{"compound": "BaCo2O4", "space_group": "Pmmn", "method": "r²SCAN + SOC", "magnitude of the valence-band spin splitting [meV]": 0.00, "valence-band spin-splitting coefficient α [eV Å]": 0.00, "spin-splitting energy ΔE (CB) [meV]": 0.00, "conduction-band spin-splitting coefficient α [eV Å]": 0.00}
{"compound": "Cs3SiF7", "space_group": "P4/mbm", "method": "r²SCAN + SOC", "magnitude of the valence-band spin splitting [meV]": 0.00, "valence-band spin-splitting coefficient α [eV Å]": 0.00, "spin-splitting energy ΔE (CB) [meV]": 0.00, "conduction-band spin-splitting coefficient α [eV Å]": 0.00}
{"compound": "C38H34N6", "space_group": "P-1", "method": "r²SCAN + SOC", "magnitude of the valence-band spin splitting [meV]": 0.00, "valence-band spin-splitting coefficient α [eV Å]": 0.00, "spin-splitting energy ΔE (CB) [meV]": 0.00, "conduction-band spin-splitting coefficient α [eV Å]": 0.00}
{"compound": "CeBrCl3", "space_group": "C2/m", "method": "r²SCAN + SOC", "magnitude of the valence-band spin splitting [meV]": 0.00, "valence-band spin-splitting coefficient α [eV Å]": 0.00, "spin-splitting energy ΔE (CB) [meV]": 0.00, "conduction-band spin-splitting coefficient α [eV Å]": 0.00}
{"compound": "SiO2", "space_group": "Cmc21", "method": "r²SCAN + SOC", "magnitude of the valence-band spin splitting [meV]": 1, "spin-splitting energy ΔE (CB) [meV]": 0.00}
{"compound": "K2PbZn2S4", "space_group": "C2/m", "method": "r²SCAN + SOC", "magnitude of the valence-band spin splitting [meV]": 0.00, "valence-band spin-splitting coefficient α [eV Å]": 0.00, "spin-splitting energy ΔE (CB) [meV]": 0.00, "conduction-band spin-splitting coefficient α [eV Å]": 0.00}
{"compound": "C11H10O3", "space_group": "P2_1", "method": "r²SCAN + SOC", "magnitude of the valence-band spin splitting [meV]": 0.00, "spin-splitting energy ΔE (CB) [meV]": 0.00}
{"compound": "Ba4SbSe2Br", "space_group": "I4/mmm", "method": "r²SCAN + SOC", "magnitude of the valence-band spin splitting [meV]": 0.00, "valence-band spin-splitting coefficient α [eV Å]": 0.00, "spin-splitting energy ΔE (CB) [meV]": 0.00, "conduction-band spin-splitting coefficient α [eV Å]": 0.00}
{"compound": "C18H18N4O10S2", "space_group": "P-1", "method": "r²SCAN + SOC", "magnitude of the valence-band spin splitting [meV]": 0.00, "valence-band spin-splitting coefficient α [eV Å]": 0.00, "spin-splitting energy ΔE (CB) [meV]": 0.00, "conduction-band spin-splitting coefficient α [eV Å]": 0.00}
{"compound": "Ac2ONBr", "space_group": "I-4m2", "method": "r²SCAN + SOC", "magnitude of the valence-band spin splitting [meV]": 43, "spin-splitting energy ΔE (CB) [meV]": 0.00, "conduction-band spin-splitting coefficient α [eV Å]": 0.06}
{"compound": "Ba3Te2O9", "space_group": "P6_3/mmc", "method": "r²SCAN + SOC", "magnitude of the valence-band spin splitting [meV]": 0.00, "valence-band spin-splitting coefficient α [eV Å]": 0.00, "spin-splitting energy ΔE (CB) [meV]": 0.00, "conduction-band spin-splitting coefficient α [eV Å]": 0.00}
{"compound": "Sr2AlSbS5", "space_group": "Cmc21", "method": "r²SCAN + SOC", "magnitude of the valence-band spin splitting [meV]": 2, "spin-splitting energy ΔE (CB) [meV]": 12}
{"compound": "Na2AgPaTe4", "space_group": "P2/m", "method": "r²SCAN + SOC", "magnitude of the valence-band spin splitting [meV]": 0.00, "valence-band spin-splitting coefficient α [eV Å]": 0.00, "spin-splitting energy ΔE (CB) [meV]": 0.00, "conduction-band spin-splitting coefficient α [eV Å]": 0.00}
{"compound": "C20H12ClFO2S", "space_group": "P-1", "method": "r²SCAN + SOC", "magnitude of the valence-band spin splitting [meV]": 0.00, "valence-band spin-splitting coefficient α [eV Å]": 0.00, "spin-splitting energy ΔE (CB) [meV]": 0.00, "conduction-band spin-splitting coefficient α [eV Å]": 0.00}
{"compound": "ZnThN2", "space_group": "R-3m", "method": "r²SCAN + SOC", "magnitude of the valence-band spin splitting [meV]": 0.00, "valence-band spin-splitting coefficient α [eV Å]": 0.00, "spin-splitting energy ΔE (CB) [meV]": 0.00, "conduction-band spin-splitting coefficient α [eV Å]": 0.00}
{"compound": "C4H12N4O6", "space_group": "C2/c", "method": "r²SCAN + SOC", "magnitude of the valence-band spin splitting [meV]": 0.00, "valence-band spin-splitting coefficient α [eV Å]": 0.00, "spin-splitting energy ΔE (CB) [meV]": 0.00, "conduction-band spin-splitting coefficient α [eV Å]": 0.00}
{"compound": "MgCd2I6", "space_group": "C2/m", "method": "r²SCAN + SOC", "magnitude of the valence-band spin splitting [meV]": 0.00, "valence-band spin-splitting coefficient α [eV Å]": 0.00, "spin-splitting energy ΔE (CB) [meV]": 0.00, "conduction-band spin-splitting coefficient α [eV Å]": 0.00}
{"compound": "LuCuO2", "space_group": "R-3m", "method": "r²SCAN + SOC", "magnitude of the valence-band spin splitting [meV]": 0.00, "valence-band spin-splitting coefficient α [eV Å]": 0.00, "spin-splitting energy ΔE (CB) [meV]": 0.00, "conduction-band spin-splitting coefficient α [eV Å]": 0.00}
{"compound": "RbAuO", "space_group": "I4/mmm", "method": "r²SCAN + SOC", "magnitude of the valence-band spin splitting [meV]": 0.00, "valence-band spin-splitting coefficient α [eV Å]": 0.00, "spin-splitting energy ΔE (CB) [meV]": 0.00, "conduction-band spin-splitting coefficient α [eV Å]": 0.00}
{"compound": "Fr2KYAt6", "space_group": "Fm-3m", "method": "r²SCAN + SOC", "magnitude of the valence-band spin splitting [meV]": 0.00, "valence-band spin-splitting coefficient α [eV Å]": 0.00, "spin-splitting energy ΔE (CB) [meV]": 0.00, "conduction-band spin-splitting coefficient α [eV Å]": 0.00}
{"compound": "C6H8BKN4", "space_group": "Cmc2_1", "method": "r²SCAN + SOC", "magnitude of the valence-band spin splitting [meV]": 0.00, "spin-splitting energy ΔE (CB) [meV]": 0.00}
{"compound": "Li2CaCeTe4", "space_group": "P2/m", "method": "r²SCAN + SOC", "magnitude of the valence-band spin splitting [meV]": 0.00, "valence-band spin-splitting coefficient α [eV Å]": 0.00, "spin-splitting energy ΔE (CB) [meV]": 0.00, "conduction-band spin-splitting coefficient α [eV Å]": 0.00}
{"compound": "CeY2UO8", "space_group": "Pmmm", "method": "r²SCAN + SOC", "magnitude of the valence-band spin splitting [meV]": 0.00, "valence-band spin-splitting coefficient α [eV Å]": 0.00, "spin-splitting energy ΔE (CB) [meV]": 0.00, "conduction-band spin-splitting coefficient α [eV Å]": 0.00}
{"compound": "Pd3Se2S", "space_group": "P4_2/mbc", "method": "r²SCAN + SOC", "magnitude of the valence-band spin splitting [meV]": 0.00, "valence-band spin-splitting coefficient α [eV Å]": 0.00, "spin-splitting energy ΔE (CB) [meV]": 0.00, "conduction-band spin-splitting coefficient α [eV Å]": 0.00}
{"compound": "HgIn2SnI4", "space_group": "C2/m", "method": "r²SCAN + SOC", "magnitude of the valence-band spin splitting [meV]": 0.00, "valence-band spin-splitting coefficient α [eV Å]": 0.00, "spin-splitting energy ΔE (CB) [meV]": 0.00, "conduction-band spin-splitting coefficient α [eV Å]": 0.00}
{"compound": "lutetium aluminum garnet (Lu3Al5O12)", "method": "r²SCAN + SOC", "magnitude of the valence-band spin splitting [meV]": 0.00, "valence-band spin-splitting coefficient α [eV Å]": 0.00, "spin-splitting energy ΔE (CB) [meV]": 0.00, "conduction-band spin-splitting coefficient α [eV Å]": 0.00}
{"compound": "Ba2BiAlSe5", "space_group": "Cmc2_1", "method": "r²SCAN + SOC", "magnitude of the valence-band spin splitting [meV]": 22, "spin-splitting energy ΔE (CB) [meV]": 29, "conduction-band spin-splitting coefficient α [eV Å]": 0.30}
{"compound": "ordered GeBr0.5Cl1.5", "space_group": "C2/m", "method": "r²SCAN + SOC", "magnitude of the valence-band spin splitting [meV]": 0.00, "valence-band spin-splitting coefficient α [eV Å]": 0.00, "spin-splitting energy ΔE (CB) [meV]": 0.00, "conduction-band spin-splitting coefficient α [eV Å]": 0.00}
{"compound": "Li(NH3)2Cl", "space_group": "C2/c", "method": "r²SCAN + SOC", "magnitude of the valence-band spin splitting [meV]": 0.00, "valence-band spin-splitting coefficient α [eV Å]": 0.00, "spin-splitting energy ΔE (CB) [meV]": 0.00, "conduction-band spin-splitting coefficient α [eV Å]": 0.00}
{"compound": "Pb2HgO2F2", "space_group": "C2/m", "method": "r²SCAN + SOC", "magnitude of the valence-band spin splitting [meV]": 0.00, "valence-band spin-splitting coefficient α [eV Å]": 0.00, "spin-splitting energy ΔE (CB) [meV]": 0.00, "conduction-band spin-splitting coefficient α [eV Å]": 0.00}
{"compound": "K2TiI2Br4", "space_group": "C2/m", "method": "r²SCAN + SOC", "magnitude of the valence-band spin splitting [meV]": 0.00, "valence-band spin-splitting coefficient α [eV Å]": 0.00, "spin-splitting energy ΔE (CB) [meV]": 0.00, "conduction-band spin-splitting coefficient α [eV Å]": 0.00}
{"compound": "GaNH2", "space_group": "P3m1", "method": "r²SCAN + SOC", "magnitude of the valence-band spin splitting [meV]": 0.00, "spin-splitting energy ΔE (CB) [meV]": 0.00}